Computed values

| crystal | space group | method | result |
|---|---|---|---|
| Zn$_{3}$MoN$_{4}$ | Pmc2$_{1}$ | PET-OMAD-S (machine-learned potential) | conventional cell volume 197.3 Å³; number of formula units Z 2 |
| Hg$_{2}$NiTeO$_{6}$ | R$\bar{3}$ | r2SCAN+U | unit cell volume (hexagonal axes) 356.7 Å³; number of atoms in the cell 30 |
| HgCd$_{3}$S$_{3}$Se | P3m1 | MACE-MPA-0 (machine-learned potential) | cell volume 219.7 Å³; number of formula units Z 1 |
| MgSiO$_{3}$ | Pnma | rigid-ion Morse (force field) | unit cell volume 173.7 Å³; number of atoms in the cell 20; volume per atom 8.684 Å³ |
| L21 ZrNi$_{2}$Sn | - | WC | cell volume (Z = 4) 242.4 Å³; volume per atom 15.15 Å³ |
| Ta$_{3}$Ni$_{3}$B$_{2}$P | P$\bar{6}$2m | DFT-PBE | unit cell volume (9 atoms) 106.0 Å³; volume per atom 11.78 Å³ |
| AgAu5In2 | I4/mmm | DFT (r2SCAN) | cell volume V 294.7 Å³; number of atoms in the cell 16 |
| RuCoNiSi$_{6}$ | P3m1 | DFT-PBEsol | volume of the conventional unit cell 120.5 Å³; number of formula units Z 1; volume per atom 13.39 Å³ |
| Bi | P$\bar{3}$m1 | r2SCAN+rVV10 | conventional cell volume 76.36 Å³; number of atoms in the cell 2 |
| β-Si$_{3}$N$_{4}$ | P6$_{3}$/m | DFT-PBE | unit cell volume (Z = 2) 148.8 Å³ |
| ReSTe | F$\bar{4}$3m | PET-MAD-S 1.6 (machine-learned potential) | volume of the unit cell 1023 Å³; number of formula units Z 16 |
| Sc4W3S | Cmmm | DFT-PBEsol | unit cell volume (Z = 2) 295.3 Å³ |
| La$_{4}$Ni$_{3}$O$_{10}$ | I4/mmm | DFT (r2SCAN) | unit cell volume 409.7 Å³; number of formula units Z 2 |
| ZrRuSi | P$\bar{6}$2m | r2SCAN+rVV10 | cell volume V 141.9 Å³; number of formula units Z 3 |
| AuTi₃N₂ | P6₃/mmc | DFT (r2SCAN) | volume of the conventional unit cell 145.1 Å³; number of atoms in the cell 12 |
| wurtzite HgS | - | DFT (r2SCAN) | volume of the conventional unit cell 104.8 Å³; number of formula units Z 2 |
| KBa$_{2}$SbO | C2/m | DFT (r2SCAN) | conventional cell volume 307.8 Å³; number of formula units Z 2 |
| Zn$_{6}$S$_{3}$Se$_{2}$Te | P$\bar{4}$m2 | DFT (LDA) | unit-cell volume (Z = 1) 252.6 Å³ |
| Li$_{2}$SrTiO$_{4}$ | I$\bar{4}$2m | BEEF-vdW | cell volume 200.2 Å³; number of atoms in the cell 16; volume per atom 12.51 Å³ |
| CaMgZn2Ga2 | P-3m1 | DFT (r2SCAN) | volume of the unit cell 115.3 Å³; number of formula units Z 1 |
| Ti2ZrN3 | I4/mmm | DFT-PBEsol | volume of the conventional unit cell 123.4 Å³; number of atoms in the cell 12; volume per atom 10.28 Å³ |
| Ni$_{2}$RhZn$_{6}$ | P$\bar{3}$m1 | DFT (r2SCAN) | volume of the conventional unit cell 114.8 Å³; number of atoms in the cell 9 |
| RbLiGeF6 | P312 | BEEF-vdW | cell volume (9 atoms) 148.4 Å³; volume per atom 16.48 Å³ |
| W$_{2}$Ru$_{2}$Cu$_{3}$Ni | Fmmm | DFT (r2SCAN) | cell volume (32 atoms) 416.1 Å³ |